DFT-PBEsol run on monoclinic CoPdNi4 in P2/m, no. 10 (remark: doubtful: it relaxed to a cell whose proportions differ from the given one's by over 8%) finished: unit cell volume (Z = 1) = 67.10 Å³
DFT-r2SCAN run on CsLaHfO4 in P4/nmm finished: volume of the conventional unit cell (14 atoms) = 242.9 Å³, volume per atom = 17.35 Å³
DFT-HSE06 run on hexagonal TaAuCo in P63/mmc, no. 194 finished: volume of the conventional unit cell = 88.70 Å³, number of atoms in the cell = 6, volume per atom = 14.78 Å³
DFT-PBEsol run on trigonal BaPtTeO6 in P312, no. 149 finished: cell volume (9 atoms) = 138.0 Å³
PET-OMat-S (machine-learned potential) run on Mg4ZnCd3S8 in P1 finished: cell volume V (16 atoms) = 381.2 Å³
EAM (force field) run on Al in Fm-3m finished: unit cell volume (4 atoms) = 66.44 Å³, volume per atom = 16.61 Å³
rev-vdW-DF2 run on SnGeSb4Te8 in P2/m finished: volume of the conventional unit cell = 449.1 Å³, number of formula units Z = 1, volume per atom = 32.08 Å³
DFT-PBEsol run on tetragonal Zr2CuAl in I4/mmm, no. 139 finished: unit cell volume = 141.7 Å³, number of atoms in the cell = 8
AM05 run on tetragonal CuNiSn4 in P4/mmm, no. 123 finished: volume of the conventional unit cell (Z = 1) = 124.5 Å³
DFT-r2SCAN run on CuFeS2 in I-42d finished: cell volume V = 288.0 Å³, number of formula units Z = 4
DFT-PBEsol run on Pd8TeSe in C2 finished: unit-cell volume = 312.0 Å³, number of formula units Z = 2, volume per atom = 15.60 Å³
DFT-r2SCAN run on orthorhombic Ti3W2NiSi3 in Amm2, no. 38 finished: unit cell volume = 257.9 Å³, number of formula units Z = 2
DFT-r2SCAN run on Ti3Pd3Si2Ge in P-6 finished: unit cell volume (Z = 1) = 135.2 Å³
DFT (LDA) run on orthorhombic zirconium diselenide in Pbca, no. 61 finished: unit-cell volume = 522.4 Å³, number of formula units Z = 8
DFT-r2SCAN run on CuAu-ordered Ga2AsP finished: unit cell volume = 85.82 Å³, number of formula units Z = 1
MACE-MPA-0 (machine-learned potential) run on orthorhombic ScBa2Cu3O7 in Pmmm, no. 47 finished: volume of the conventional unit cell (13 atoms) = 173.7 Å³
DFT-r2SCAN run on triclinic SrZnB2O5 in P-1, no. 2 finished: unit-cell volume (Z = 2) = 210.1 Å³
r²SCAN+rVV10 run on trigonal ZrCo2P2 in P-3m1, no. 164 finished: cell volume V = 69.08 Å³, number of atoms in the cell = 5
SevenNet-0 (machine-learned potential) run on Cr2TiS4 in C2/m finished: unit cell volume (Z = 2) = 237.9 Å³, volume per atom = 16.99 Å³
DFT-r2SCAN run on tetragonal LaCu2O4 in I41/a, no. 88 finished: volume of the conventional unit cell (Z = 4) = 336.8 Å³
DFT-PBE run on tetragonal lanthanum oxytelluride in I4/mmm, no. 139 finished: unit-cell volume (Z = 2) = 225.7 Å³, volume per atom = 22.57 Å³
DFT-PBEsol run on trigonal Fe3GaSi2 in P-3m1, no. 164 finished: unit cell volume = 63.66 Å³, number of atoms in the cell = 6
PET-MAD-S 1.6 (machine-learned potential) run on trigonal In4AlBN6 in P3m1, no. 156 finished: unit cell volume (12 atoms) = 157.5 Å³
DFT (LDA) run on cubic SiC2As4 in Pn-3m, no. 224 finished: volume of the conventional unit cell (Z = 2) = 954.2 Å³